First-principles data

## In2Ag2GeSe6 (Cc, #9)
r2SCAN+rVV10 results
field gradient Vzz (Ge): -1.08 ×10²¹ V/m²
field gradient's asymmetry (Ge): 0.85
quadrupole coupling size (Ge): 5.13 MHz
highest NQR line (Ge): 0.802 MHz